Calculated properties

We ran DFT-HSE06 on Pb5Se4Te (space group R-3m, #166) and found that its calculated bandgap energy is 0.85 eV.
We ran DFT-r2SCAN on Fe2IrPt (space group P4/mmm, #123) and found that its calculated bandgap energy is 0.00 eV.